Simulation summary

(21̄1̄1) Cu₈In surface (space group P3̄1m, no. 162) | r2SCAN | surface energy σ 1.3 J/m^2
TiV₂SiC₄ (space group P3m1, no. 156) | r2SCAN | frequency of the lowest Γ-point optical mode (negative values denote imaginary frequencies) 111.3 cm⁻¹
Ba₃Ag₇In₂ (space group R3̄m, no. 166) | r2SCAN (remark: without LO-TO splitting) | highest phonon wavenumber at q = 0 (without LO–TO splitting) 155 cm⁻¹
Ca₂RhPd (space group P4/mmm, no. 123) | r2SCAN | Ca 3d PDOS at E_F (states/eV/Ca atom) 0.20 | Rh 4d PDOS at E_F (states/eV/Rh atom) 0.38 | Pd 4d PDOS at E_F (states/eV/Pd atom) 0.11
Mg₂ZnO₃ (space group I4/mmm, no. 139), under uniaxial strain of +2.4% in the [110] direction | PBEsol+D3(BJ) | calculated direct gap E_g,dir 3.286 eV
TiCo3, (0001) film, about 8 Å thick, with Pt for the outermost Ti | PBEsol (remark: doubtful) | work function Φ 5.1 eV
GdInI₆ (space group C2, no. 5) | r2SCAN+rVV10 | Gd 5d orbital occupancy per atom 1.8 | Gd 4f orbital occupancy per atom 7.1 | VBM-referenced center of mass of the occupied Gd 4f partial DOS -4.60 eV | In 5s orbital occupancy per atom 1.0 | VBM-referenced center of mass of the occupied In 5s partial DOS -5.51 eV | In 5p orbital occupancy per atom 1.7
rock-salt MnS | AM05 | Mn spin moment 2.98 Bohr magnetons [experiment: ordered moment = 5 μB (α, for Mn, low temperature, neutron diffraction)]
(001) BaLaAgS₃ surface (space group Cmcm, no. 63), top layer a half layer of BaAgS, then S, from the bulk band edges | r2SCAN+rVV10 | surface ionization energy 5.0 eV
Cu2ZrTeSeS (space group C2/m) | r2SCAN | C46 1.6 GPa
Sc₆Bi₅Sb (space group C2/m, no. 12) | r2SCAN+rVV10 | Sc 3d PDOS at E_F (states/eV/Sc atom) 0.22 | Bi 6s PDOS at E_F (states/eV/Bi atom) 0.001 | Bi 6p PDOS at E_F (states/eV/Bi atom) 0.078 | Sb 5s PDOS at E_F (states/eV/Sb atom) 0.001 | Sb 5p PDOS at E_F (states/eV/Sb atom) 0.064
LaRhTeO₆ (space group P3̄1c, no. 163) | r2SCAN | electron polaron coupling constant α 4.78 | electron polaron binding energy 248 meV | average longitudinal optical (LO) phonon energy 48 meV
beta-GaS (space group P6₃/mmc, no. 194), F-on-S substitution | r2SCAN+rVV10 with HSE06 band edges | (0/1+) charge transition level above the VBM 1.21 eV | (0/1+) charge transition level below the CBM 1.12 eV | (1-/0) charge transition level above the VBM 1.36 eV | (1-/0) charge transition level below the CBM 0.97 eV
Na₄(SeO₄)₂·3H₂O (space group Fdd2, no. 43) | HSE06 | calculated direct band gap 5.94 eV | calculated E_gap with SO coupling 5.94 eV
MgY₃N (space group Pmmm, no. 47) | WC | DOS within ~0.2 eV of E_F 0.809 states/eV per atom
La5AgS8 (space group F-43m) | PET-MAD-S 1.6 (machine-learned potential) | volume per atom 30 Å³/atom
Ca₄YO(BO₃)₃ (space group Cm, no. 8) | r2SCAN | slope of ω(P) for the highest-energy phonon 5.2 cm-1/GPa | Grüneisen parameter of the highest-frequency mode 0.42 | lowest mode Grüneisen constant from 50 cm-1 upwards -0.4 | modulus of volume elasticity 109 GPa
ordered TiS₁.₅Te₀.₅ (space group P3m1, no. 156) | SevenNet-0 (machine-learned potential) (remark: doubtful: it includes the strain energy of another functional's geometry) | formation enthalpy -1.2 eV/atom
Zr₂NiGa₃ (space group Cm, no. 8) | r2SCAN | C46 -2.6 GPa
Ti₄Pt₄In₂BiSb (space group I4̄, no. 82) | r2SCAN | frequency of the lowest Γ-point optical mode (negative values denote imaginary frequencies) 75.04 cm⁻¹
ordered Hg₀.₂₅Mg₀.₇₅Te (space group Amm2, no. 38), uniaxial [001] strain of +2%, laterally clamped | r2SCAN (remark: without LO-TO splitting) | highest phonon wavenumber at q = 0 (without LO–TO splitting) 274 cm⁻¹
(100) β-NaFeO2-type LiInS₂ surface, 10.3-Å-thick slab | PBEsol | calculated electronic band gap 1.8 eV [experiment: bulk LiInS2 (Pna21): band gap = 3.56 eV (298 K)]
HfRu2Zn (space group P4/mmm) | r2SCAN | K_0 205 GPa
KNa₂NbBr₈ (space group P1̄, no. 2) | r2SCAN + SOC | valence-band spin splitting 0.00 meV | coefficient α of the SOC-induced valence-band spin splitting 0.00 eV Å | conduction band spin-splitting energy 0.00 meV | conduction-band spin-splitting coefficient α 0.00 eV Å